DFT results

[r²SCAN] CdGa4SSb4 (I-4, tetragonal): ΔH_f = -0.24 eV per atom